Crystal	Symmetry	Method	Result
MgBeSnPbAs4	I-4	mBEEF	cell volume V (Z = 2) 406.2 Å³
Lu2CdS4	Fd-3m	optB88-vdW	cell volume V (56 atoms) 1375 Å³